Simulation summary

r2SCAN meta-GGA run on rhombohedral CaGeSi (R3m) finished: E_hull = 20 meV/atom, cohesion energy = 4.03 eV per atom, electronic DOS g(E_F) = 0.17 per eV per atom, γ_bare = 1.20 mJ/(mol K²), mass per unit volume = 3.37 g cm⁻³
r2SCAN meta-GGA run on trigonal Ag2Pd3Pt4 (P3m1) finished: E_hull = 74 meV/atom, cohesion energy = 4.51 eV per atom, electronic DOS g(E_F) = 1.02 per eV per atom, γ_bare = 21.60 mJ/(mol K²), mass per unit volume = 15.45 g cm⁻³
r2SCAN meta-GGA run on Sc3Ag2C (Cmmm) finished: E_hull = 72 meV/atom, cohesion energy = 4.60 eV per atom, electronic DOS g(E_F) = 0.75 per eV per atom, γ_bare = 10.68 mJ/(mol K²), mass per unit volume = 5.60 g cm⁻³
r2SCAN+rVV10 run on Ba3GeCl2 (C2/c) finished: E_hull = 19 meV/atom, cohesion energy = 4.05 eV per atom, electronic DOS g(E_F) = 0.10 per eV per atom, γ_bare = 1.50 mJ/(mol K²), mass per unit volume = 4.32 g cm⁻³
r2SCAN meta-GGA run on tetragonal SbSn5Y8 (I-4) finished: E_hull = 21 meV/atom, cohesion energy = 4.64 eV per atom, electronic DOS g(E_F) = 0.66 per eV per atom, γ_bare = 21.8 mJ/(mol K²), mass per unit volume = 5.92 g cm⁻³, E_form (SOC) = -0.937 eV per atom
r2SCAN meta-GGA run on monoclinic Ni4Rh3 (C2/m) finished: E_hull = 18 meV/atom, cohesion energy = 4.97 eV per atom, electronic DOS g(E_F) = 0.95 per eV per atom, γ_bare = 15.75 mJ/(mol K²), mass per unit volume = 10.58 g cm⁻³
r2SCAN meta-GGA run on La3Rh4Bi2Sb2 (P-3m1) finished: E_hull = 107 meV/atom, cohesion energy = 4.75 eV per atom, electronic DOS g(E_F) = 0.49 per eV per atom, γ_bare = 12.6 mJ/(mol K²), mass per unit volume = 9.29 g cm⁻³, E_form (SOC) = -0.806 eV per atom
r2SCAN meta-GGA run on orthorhombic AlPt2RhSn2Y3 (Amm2) finished: E_hull = 25 meV/atom, cohesion energy = 5.50 eV per atom, electronic DOS g(E_F) = 0.47 per eV per atom, γ_bare = 9.90 mJ/(mol K²), mass per unit volume = 9.09 g cm⁻³, E_form (SOC) = -1.122 eV per atom